Simulation summary

Ca3Mn2Si4O14 (C2/c) / r2SCAN + spin-orbit coupling / spin magnetization 0.34 T